{"compound": "Sn3Pd9Na4", "space_group": "Pm-3m, no. 221", "method": "r²SCAN", "net spin moment [μB per atom]": 0.00}
{"compound": "SnPb2TlAu2", "space_group": "P-4m2, no. 115", "method": "GGA-PBEsol", "net spin moment [μB per atom]": 0.00}
{"compound": "ordered Ba0.25Sr0.75Cu2O4", "space_group": "Cmmm, no. 65", "method": "GGA-PBEsol", "net spin moment [μB per atom]": 0.00}
{"compound": "Pb5Sc6", "space_group": "Ibam, no. 72", "method": "r²SCAN", "net spin moment [μB per atom]": 0.00}